Computed values

[r2SCAN meta-GGA] Cr3Pt12Al (P4/mmm, tetragonal): saturation magnetic polarisation Js = 0.44 T, degree of spin polarisation at the Fermi energy = 49 %
[r2SCAN meta-GGA] FeRhPd2 (Pmmn, orthorhombic): saturation magnetic polarisation Js = 1.06 T, degree of spin polarisation at the Fermi energy = -55 %
[r2SCAN meta-GGA] Ti3V (Fm-3m, cubic): saturation magnetic polarisation Js = 0.044 T, degree of spin polarisation at the Fermi energy = -40 %
[r2SCAN meta-GGA] CuPtAsO6 (P-31c, trigonal): saturation magnetic polarisation Js = 0.26 T, degree of spin polarisation at the Fermi energy = -95 %
[r2SCAN meta-GGA] PaFe4P12 (Im-3): saturation magnetic polarisation Js = 0.050 T
[r2SCAN+rVV10] K3CePu3Se8 (R-3m, rhombohedral): saturation magnetic polarisation Js = 0.37 T, degree of spin polarisation at the Fermi energy = 100 %
[r2SCAN meta-GGA] Sc6Ni2Te (Immm, orthorhombic): saturation magnetic polarisation Js = 0.031 T, degree of spin polarisation at the Fermi energy = -8 %
[r2SCAN meta-GGA] Sc4Ga3Si (Pmm2, orthorhombic): saturation magnetic polarisation Js = 0.040 T, degree of spin polarisation at the Fermi energy = 0.0 %